Y2ScTe3 in Immm was studied in r2SCAN+rVV10, where its Re ε_r at 633 nm wavelength equals -2.0 and its ε_2 at 633 nm equals 2.9.
Within DFT-r2SCAN, ZrPdAgAl in F-43m is found to have a Re ε_r at 633 nm wavelength of 1.1 and an ε_2 at 633 nm of 13.